Calculated properties

Task: estimate the r2SCAN meta-GGA result for Ca2MgAsP (Cmc21).
Answer: E_above_hull 11 meV per atom, E_coh per atom 3.68 eV per atom and theoretical density 2.88 g/cm3

Q: What does HSE06 hybrid DFT give for a Sc–Si defect pair (Sc_Zr–Si_Zr) in monoclinic zirconium(IV) oxide (remark: some electrons of Sc_Zr–Si_Zr(-2) may be the host's own)?
A: The pair binding energy (Sc_Zr⁻¹ + Si_Zr⁻¹ ⇌ (Sc_Zr-Si_Zr)⁻², positive if bound) is 0.14 eV.

Q: What does r²SCAN with HSE06 band edges give for the B vacancy in LuBi(BO3)2 (R-3)?
A: The ZPL position for electron capture by a center of charge -1 is 3.26 eV and the E_rel (e⁻ capture at q = -1) is 3.27 eV.

Task: estimate the HSE06 hybrid DFT result for SmBi2O4Br (P4/mmm) (remark: 4f levels left out).
Answer: calculated electronic band gap 2.19 eV

Task: estimate the r²SCAN+rVV10 result for the (102) surface of Cd3BeS4 (I-42m).
Answer: surface ionization potential (IP) 6.41 eV

Task: estimate the r2SCAN meta-GGA result for VCo2Pt3 (Cmmm).
Answer: electric field gradient Vzz at V -2.15 ×10²¹ V/m², EFG asymmetry (V) 0.51, V quadrupolar coupling constant CQ (absolute value) 2.71 MHz and position of the highest-frequency peak in the vanadium NQR spectrum 0.565 MHz

Task: estimate the r²SCAN+rVV10 result for a Ba2SiTe2S2(10-4) slab (P21/m) (outermost layer Ba0.5Te0.5 (out of Ba2SiTe2S2), subsurface a half-occupied layer of Ba2SiTe2S2, Ba1.5SiTe1.5S2 (out of Ba2SiTe2S2) and Ba2SiTe2S2).
Answer: Δz of surface Te (positive away from the slab center) 0.05 Å and Δz of surface Ba (positive away from the slab center) -0.32 Å

Task: estimate the r2SCAN meta-GGA result for LaYRh2In4 (Amm2) (1 + 1 superlattice).
Answer: N(E) within ~0.4 eV of EF 0.476 states/eV per atom

Q: What does HSE06 hybrid DFT give for Cs3RbAg2P2 (Pm)?
A: The calculated direct band gap is 1.59 eV and the calculated band gap in the presence of spin-orbit coupling is 1.59 eV.

Q: What does an optimally tuned hybrid (PBE-based, with a spin-orbit correction) give for Hg2GeSe4 (I-42m)?
A: The calculated direct–fundamental bandgap difference (optimally tuned hybrid functional) is 0.00 eV.

Q: What does r²SCAN with HSE06 band edges give for the Te vacancy in Cu2HfTe2Se (C2/m) (Wyckoff 4i, x = 0.42, y = 0, z = 0.63, growth conditions giving the defect its lowest formation energy)?
A: The formation energy ΔEf with the Fermi level at the center of the bandgap is 2.75 eV.

Q: What does r2SCAN meta-GGA give for PdPt2Cu6 (R-3m)?
A: The Pd 4d projected DOS at the Fermi level (states/eV per Pd atom) is 0.34, the Pt 5d projected DOS at the Fermi level (states/eV per Pt atom) is 0.42 and the Cu 3d projected DOS at the Fermi level (states/eV per Cu atom) is 0.14.

Task: estimate the r2SCAN meta-GGA result for Si→Bi substitution at the MoSi2(110)/Si(111) junction interface (0.49 x 10^14 cm^-2) (remark: an idealized interface; this method failed its lab check).
Answer: change in n-type Schottky barrier height (doped − undoped) -0.06 eV

Task: estimate the r2SCAN meta-GGA result for VFePt3 (C2/c).
Answer: formation energy from the elements -0.47 eV per atom

Task: estimate the r2SCAN meta-GGA result for Ni3AgZn4 (R-3m).
Answer: Bader partial charge averaged over Ni sites -0.24 e, Bader partial charge averaged over Ag sites -0.30 e and Bader partial charge averaged over Zn sites 0.25 e

Q: What does r2SCAN meta-GGA give for Mo3Au5 (Cmmm) (external pressure of 6 GPa)?
A: The lattice parameter a is 8.524 Å, the lattice parameter b is 7.905 Å, the lattice parameter c is 3.865 Å, the theoretical density is 16.23 g/cm3, the average nearest-neighbour interatomic distance is 2.695 Å and the average of the 12 shortest interatomic distances from the Mo site is 2.845 Å.

Q: What does r²SCAN+rVV10 give for La2Sb (P4/nmm)?
A: The elastic tensor component C11 is 88.1 GPa, the elastic tensor component C12 is 29.4 GPa, the elastic tensor component C13 is 36.2 GPa, the elastic tensor component C33 is 112 GPa, the elastic tensor component C44 is 26.8 GPa and the elastic tensor component C66 is 42.2 GPa.

Task: estimate the HSE06+D3 result for TeBiCl (Cmc21).
Answer: volume per atom 33.8 Å³ per atom

Q: What does r2SCAN meta-GGA give for Be on a GaAs (110) substrate?
A: The interfacial energy γ is 1.73 J m⁻².

Q: What does r²SCAN and PBEsol+U give for plutonium(III) oxybromide (P4/nmm)?
A: The wavenumber of the most intense infrared band is 249 1/cm, the integrated IR intensity (strongest peak) is 1762 km/mol, the total infrared absorption intensity is 2259 km/mol and the highest LO frequency of the IR-active modes is 528 1/cm.

Task: estimate the r²SCAN+U+rVV10 result for TlSrMnCl5 (C2/c).
Answer: electron effective mass me* at 13° from the (001) normal 1.0 m_e, me* at 13° from a 1.8 m_e and conduction-band effective mass along b 5.5 m_e

Q: What does r2SCAN meta-GGA give for strontium boride (Pm-3m)?
A: The volume per atom is 10.5 Å³ per atom.

Q: What does AMSET without the carriers' screening of phonons (r²SCAN's bands fitted to HSE06's, with spin-orbit coupling) give for Te2Se3Br (P-1)?
A: The POP share of the total hole scattering rate at 600 K (pure crystal) is 91 %, the p-type power factor anisotropy at 600 K (AMSET, best-axis peak over worst-axis value at the same doping) is 26.5, the doping-optimised p-type AMSET power factor along the most favourable axis at 600 K is 8.9 μW/(cm K²), the AMSET electrical conductivity at 600 K for a hole concentration of 10¹⁹ cm⁻³ is 6 S/cm and the hole mobility at p = 10¹⁹ cm⁻³ and 600 K (AMSET) is 4 cm²/Vs.

Q: What does r²SCAN+rVV10 give for KSbH2Br8 (P-1)?
A: The DOS effective mass md* of the conduction band is 1.1 m_e, the effective conduction band density of states (300 K) is 2.8e+19 cm^-3, the energy distance from the lowest conduction band to the next is 3.80 eV, the hole effective mass mh* is 3.9 m_e, the density of states effective mass of holes is 6.2 m_e and the effective density of states at the valence band edge at 300 K is 3.9e+20 cm^-3.

Q: What does r2SCAN meta-GGA give for NbFeB2 (Pnma)?
A: The bulk elastic modulus is 256 GPa.

Task: estimate the r²SCAN with HSE06 band edges result for the Cu vacancy in CaCuAs (P63/mmc) (growth conditions most conducive to defect formation) (remark: Its formation energy is below zero at every Fermi level, so either the crystal takes up this defect in bulk, or a competing phase that would limit it isn't listed).
Answer: formation energy ΔEf with the Fermi level at the center of the bandgap -0.51 eV

Task: estimate the r2SCAN meta-GGA result for LiEu2Pd4Si3 (P-4m2).
Answer: average QTAIM atomic volume of Li 3.2 Å^3, average QTAIM atomic volume of Eu 18.9 Å^3, average QTAIM atomic volume of Pd 22.3 Å^3 and average QTAIM atomic volume of Si 16.5 Å^3

Task: estimate the r²SCAN+U result for Sr4FeSnO8 (P4/mmm).
Answer: electric field gradient Vzz at Fe -4.97 ×10²¹ V/m², EFG asymmetry (Fe) 0.00, electric field gradient Vzz at Sn -0.33 ×10²¹ V/m² and EFG asymmetry (Sn) 0.00

Q: What does r²SCAN+rVV10 shifted to the HSE06 gap give for C15H10BBrF2N2 (P-1)?
A: The calculated absorption onset energy minus bandgap is 0.00 eV, the direct absorption onset at α = 10 μm⁻¹ is 2.32 eV, the α at 589 nm (direct transitions only) is 0.00 per μm and the theoretical maximum power conversion efficiency of a 0.5 μm thick solar cell from direct absorption is 17.1 %.

Q: What does r2SCAN meta-GGA give for the neutral Er vacancy in BaErCuS3 (Cmcm) (Er-rich)?
A: The ΔEf is 8.25 eV.

Q: What does r2SCAN meta-GGA give for Rb4K4Se3S (Pm)?
A: The effective mass of electrons is 0.30 m_e.

Task: estimate the an index that was given by hand result for 9R elemental lithium (gap: HSE06, wavelength: 193, period: 100, width: 30, height: 150) (remark: with an index that was given by hand).
Answer: wire-grid extinction ratio (ER) at λ = 193 nm -15.9 dB, wire-grid transmittance T at λ = 193 nm 2 %, film n at 193 nm 0.30 and Im(ñ) of the film at 193 nm 0.49